First-principles data

DFT (r2SCAN) gives ordered Sn₂Sb₀.₅As₂.₅ (I4/mmm) a shear modulus of 40.7 GPa, a Young's modulus of 103 GPa, a Poisson ratio of 0.26, a density of 6.74 g/cm³, a hydrostatic bulk modulus of 71.9 GPa and a universal anisotropy index of 0.86.

r2SCAN+rVV10 gives C₁₀H₉Mo₂N₃O₈ (P1̄) a shear modulus of 9.5 GPa, a Young's modulus of 25.0 GPa, a Poisson ratio of 0.32, a density of 2.43 g/cm³, a hydrostatic bulk modulus of 19.2 GPa and a universal anisotropy index of 11.

DFT (r2SCAN) gives PdMg₂Y (Cmcm) a shear modulus of 28.1 GPa, a Young's modulus of 73.5 GPa, a Poisson ratio of 0.31, a density of 4.61 g/cm³, a hydrostatic bulk modulus of 64.2 GPa and a universal anisotropy index of 0.99.

r2SCAN+rVV10 gives TaWSe4 (Pm) a shear modulus of 34.8 GPa, a Young's modulus of 84.7 GPa, a Poisson ratio of 0.22, a density of 8.84 g/cm³, a hydrostatic bulk modulus of 38.9 GPa and a universal anisotropy index of 4.4. In the lab, W0.50Ta0.50Se2 (alloy, CdCl2 type, R-3m) shows a density of 8.999 g/cm³ (powder, X-ray density).